SnSi$_{2}$Te$_{6}$ in C2/c by AMSET without the carriers' screening of phonons (r2SCAN's bands fitted to HSE06's, with spin-orbit coupling) => POP share of the total hole scattering rate at 600 K (pure crystal) 95 %, thermoelectric power factor (PF) anisotropy ratio, best/worst axis, with hole doping optimized for the best axis (AMSET, T = 600 K) 1.5, maximum p-type power factor along the best axis at 600 K from AMSET 6.4 μW/(cm K²), σ (p = 10¹⁹ cm⁻³, 600 K, AMSET) 40 S/cm, AMSET-calculated mobility at 600 K for a hole concentration of 10¹⁹ cm⁻³ 25 cm² V⁻¹ s⁻¹